Computed values

[r²SCAN] YbHg₂ intermetallic (P6/mmm): T_lum (film thickness 10 nm) = 30 %, spectral width of the hyperbolic regime = 0.14 eV, absorptive part ε2 of the interband dielectric function averaged from 800 to 2500 nm = 49
[r²SCAN] Ca5Hg3 (I4/mcm): T_lum (film thickness 10 nm) = 44 %, spectral width of the hyperbolic regime = 0.00 eV, absorptive part ε2 of the interband dielectric function averaged from 800 to 2500 nm = 36
[r²SCAN] strontium copper sulfide (Sr₂CuS₃) (Immm): T_lum (film thickness 10 nm) = 82 %, spectral width of the hyperbolic regime = 1.36 eV, absorptive part ε2 of the interband dielectric function averaged from 800 to 2500 nm = 0.28
[r²SCAN] iridium oxide (IrO₃) (P6₃22): T_lum (film thickness 10 nm) = 39 %, spectral width of the hyperbolic regime = 0.00 eV, absorptive part ε2 of the interband dielectric function averaged from 800 to 2500 nm = 36
[r2SCAN+rVV10] Sn₂Bi intermetallic (Fmmm): T_lum (film thickness 10 nm) = 15 %, spectral width of the hyperbolic regime = 0.00 eV, absorptive part ε2 of the interband dielectric function averaged from 800 to 2500 nm = 78
[r²SCAN] Sc₃O₂N (Immm): T_lum (film thickness 10 nm) = 78 %, spectral width of the hyperbolic regime = 0.00 eV, absorptive part ε2 of the interband dielectric function averaged from 800 to 2500 nm = 8.1
[r²SCAN] calcium bismuth palladium oxide (Ca₂BiPdO₆) (P2₁/c): T_lum (film thickness 10 nm) = 59 %, spectral width of the hyperbolic regime = 0.00 eV, absorptive part ε2 of the interband dielectric function averaged from 800 to 2500 nm = 3.9
[r²SCAN] strontium gold germanide (Sr₂Au₂Ge) (C2/m): T_lum (film thickness 10 nm) = 38 %, spectral width of the hyperbolic regime = 0.00 eV, absorptive part ε2 of the interband dielectric function averaged from 800 to 2500 nm = 30
[r²SCAN] CrN (F-43m): T_lum (film thickness 10 nm) = 25 %, absorptive part ε2 of the interband dielectric function averaged from 800 to 2500 nm = 14
[r²SCAN] zirconium aluminum carbide (Zr₄Al₃C₆) (P6₃/mmc): T_lum (film thickness 10 nm) = 36 %, spectral width of the hyperbolic regime = 0.53 eV, absorptive part ε2 of the interband dielectric function averaged from 800 to 2500 nm = 9.7
[r²SCAN] calcium yttrium scandium selenide (CaY₂ScSe₄) (P2/m): T_lum (film thickness 10 nm) = 87 %, spectral width of the hyperbolic regime = 0.00 eV, absorptive part ε2 of the interband dielectric function averaged from 800 to 2500 nm = 8.1
[r²SCAN] ordered Zr₀.₈Ti₀.₂N (I4/m): T_lum (film thickness 10 nm) = 65 %, spectral width of the hyperbolic regime = 0.00 eV, absorptive part ε2 of the interband dielectric function averaged from 800 to 2500 nm = 8.1
[r²SCAN] tungsten phosphide (WP) (P6̄m2): T_lum (film thickness 10 nm) = 29 %, spectral width of the hyperbolic regime = 0.00 eV, absorptive part ε2 of the interband dielectric function averaged from 800 to 2500 nm = 6.3
[r²SCAN] Ca3Au2Zn4 (C2/m): T_lum (film thickness 10 nm) = 44 %, spectral width of the hyperbolic regime = 0.00 eV, absorptive part ε2 of the interband dielectric function averaged from 800 to 2500 nm = 22
[r²SCAN] Hf2TiN3 (I4/mmm): T_lum (film thickness 10 nm) = 48 %, spectral width of the hyperbolic regime = 0.51 eV, absorptive part ε2 of the interband dielectric function averaged from 800 to 2500 nm = 11
[r²SCAN] Ti₂NH (P3m1): T_lum (film thickness 10 nm) = 23 %, spectral width of the hyperbolic regime = 0.00 eV, absorptive part ε2 of the interband dielectric function averaged from 800 to 2500 nm = 36